- SrTi$_2$C$_2$ (I4/mmm): HISS computed energy band gap 0.00 eV
- Dy$_2$SiO$_4$Se (Pbcm): HSE (remark: 4f levels left out) computed energy band gap 3.72 eV
- Ca2BiBr (R-3m): HSE computed energy band gap 1.15 eV
- Mn3FeSi4 (R3): r²SCAN computed energy band gap 0.00 eV